Computed values

Q: What does r²SCAN give for a two-dimensional structure of Ti2MoS6?
A: The ΔE_f is -1.13 eV per atom.

Q: What does r2SCAN+U give for NpV2O6 [C2/m]?
A: The electron band mass is 6.40 mₑ.

Q: What does r2SCAN shifted to the HSE06 gap give for NaGeOsO5 [C2/c, monoclinic]?
A: The RI (long-wavelength limit) is 2.39, the high-frequency dielectric constant is 5.72, the index of refraction at 589 nm is 2.88, the birefringence Δn at long wavelengths is 0.788, the Δn at 589 nm is 1.583 and the E_onset (direct absorption, α = 1/μm) is 2.39 eV.

Task: estimate the r²SCAN result for ScRhInAl4 [P4/mmm, tetragonal].
Answer: L* value 77, redness (a*) -4, b* 4 and C* value in CIELAB color space 5